At the r2SCAN+U level, MnPaGe2O8 (space group I-4m2) shows a Mn-site μ_spin magnitude (incl. SOC) of 3.70 μ_B and a net spin magnetic moment including spin–orbit interaction of 4.02 μB per formula unit.
At the vdW-DF-cx level, Pb3HgTe4 (space group P4/mmm) (at 4 GPa) (remark: doubtful: the average over energy may be far from the value at the Fermi level itself, and can even change the other way) shows a DOS within ~0.2 eV of E_F of 0.283 states/eV per atom.
At the DFT-r2SCAN level, dichromium tritelluride (space group P-31c) shows a site-projected magnetic moment of Te of -0.21 μ_B.
According to DFT-r2SCAN, Pb4GaTaO8 (space group Cmmm) (on the lattice of Ba4GaTaO8) has an optical absorption threshold at 10 per micron of 3.184 eV, a reflectance at 589 nm of 23.17 %, a refractive index at a wavelength of 589 nm of 2.856, a k (589 nm) of 0.000, a refractive index at a wavelength of 193 nm of 2.044 and a k (193 nm) of 1.987.
According to DFT-r2SCAN, InGaRhS4 (space group Imma) has an average Bader charge of In of 1.44 e, an average Bader charge of Ga of 1.13 e, an average Bader charge of Rh of 0.56 e and an average Bader charge of S of -0.78 e.
According to DFT-r2SCAN, BaMn2P2 (space group I4/mmm) has an ab-plane effective electron mass of 0.26 m₀ and an electron effective mass along c of 0.84 m₀.
According to r2SCAN with HSE06 band edges, Eu/AlGaN2(000-1) (remark: this method failed its lab check) has an n-type Schottky barrier of 2.24 eV and a p-type Schottky barrier of 1.95 eV.
In experiments on unstrained ZnTiO3 (R-3), the band gap is 3.1 eV. According to DFT-HSE06, zinc metatitanate (space group Cmc21) (+3% uniaxial strain along [010]) has a calculated bandgap energy of 3.79 eV.
At the r2SCAN+SOC level, the (110) surface plane of Hf3SiN (space group Cmcm) (12.9 Å film) (remark: doubtful: it includes the strain energy of another functional's geometry) shows a surface formation energy of 2.43 J m-2.
According to r2SCAN+rVV10 with HSE06 band edges, the ZnGa2O4(111)/PtS(110) interface has a ΔE_v (ZnGa2O4 relative to PtS) of -1.72 eV and a ΔE_c (ZnGa2O4 relative to PtS) of 1.13 eV.
According to r2SCAN+rVV10, C16H15NO2 (space group P1) has a formation energy relative to the convex hull of 173 meV atom⁻¹, a cohesive energy of 5.10 eV/atom and a volumetric mass density of 1.35 g cm⁻³.
At the DFT-HSE06 level, CoAm2(SO4)2(TeO3)2 (space group P-1) shows a calculated bandgap energy of 3.20 eV.
According to DFT-r2SCAN, Mn3CuPo4 (space group I-42m) has an atomic volume of 32.8 A^3/atom.
According to HSE06+SOC, conduction-band electrons in tetragonal strontium tin oxide (space group I4/mcm) has a Seebeck coefficient at 300 K and a carrier concentration of 1e+18 cm⁻³ of -337 μV/K, a Seebeck coefficient at 300 K and a carrier concentration of 1e+19 cm⁻³ of -154 μV/K and a Seebeck coefficient at 300 K and a carrier concentration of 1e+20 cm⁻³ of -42 μV/K.
According to DFT-r2SCAN, SrAg8In3 (space group R3m) has a volumetric mass density of 8.60 g cm⁻³.
According to r2SCAN+rVV10 with HSE06 band edges, a missing Bi atom in BaMg5Bi4 (space group P-3m1) (site 2d at 1/3 2/3 0.4, in the growth that favours it most) has a formation energy at the VBM for charge state -3 of 4.62 eV.
At the HSE06+SOC level, electrons in InAlSb2 (space group P-4m2) shows a peak relaxation-time-normalized power factor at 300 K with S at least 100 μV K⁻¹ in absolute value of 6.1 ×10¹⁰ W/(m K² s) and a peak relaxation-time-normalized power factor at 600 K with S at least 100 μV K⁻¹ in absolute value of 38 ×10¹⁰ W/(m K² s).
According to DFT-r2SCAN, the (001) surface of Zr2BN (space group Cmcm) (4.8 Å film) has an average nearest-neighbor distance ⟨d_NN⟩ of 2.070 angstrom, a separation of the film's two opposite outermost atomic planes of 3.456 angstrom and a closest atom–atom distance of 1.749 angstrom.
At the r2SCAN+U level, Cr2SiO6 (space group Pnnm) shows an enthalpy of formation of -2.33 eV/atom.
According to DFT-HSE06, IrWSe4 (space group Cm) has a calculated minimum direct band gap of 1.29 eV.
At the DFT-r2SCAN level, Ir2ZnSi (space group P4/mmm) shows a DOS at E_F with SOC of 0.33 per eV per atom and a cohesion energy calculated with SO coupling of 5.19 eV/atom.
At the DFT (LDA) level, PtSi4 (space group Ccce) shows a DOS within ~0.2 eV of E_F of 0.106 states/eV per atom.
At the DFT-r2SCAN level, YMg2Sn (space group P4/mmm) shows a DOS at E_F with SOC of 0.32 per eV per atom.
According to r2SCAN+U, In2GaNpCl6 (space group R3) has a Np-site μ_spin magnitude (incl. SOC) of 3.56 μ_B and a net spin magnetic moment including spin–orbit interaction of 3.88 μB per formula unit.